Crystal & Space group & System & Theory & Result \\
\hline
Ba₃Sr₃O₂S₄ & No. 8 & - & HSE & density 4.385 g/cm³; mean NN distance 2.826 Å; lattice parameter a 21.87 Å; b 4.132 Å; lattice constant c 7.403 Å; conventional unit cell angle β 109.0 ° \\
SrCa2YPt & P4/mmm & neutral Y vacancy, 30-atom cell & WC & near-Fermi-level density of states (DOS, window half-width ≈ 0.4 eV) 0.796 states/eV per atom \\
ZnSbO₂Br & No. 11 & - & r²SCAN+rVV10 & modulus of the antimony nuclear quadrupole coupling e²Qq/h 394 MHz; position of the highest-frequency peak in the antimony NQR spectrum 116 MHz; zz component of the Br electric-field-gradient tensor in its principal axis system 27.3 ×10²¹ V/m²; bromine electric field gradient (EFG) asymmetry parameter 0.15; modulus of the bromine nuclear quadrupole coupling e²Qq/h 204 MHz; position of the highest-frequency peak in the bromine NQR spectrum 102 MHz \\
P63/mmc Re(0001) on P42/mnm TaO2(100) & - & - & r²SCAN+rVV10 & shortest nearest-neighbor distance across the interface 2.07 Å; V_CPD 0.510 eV \\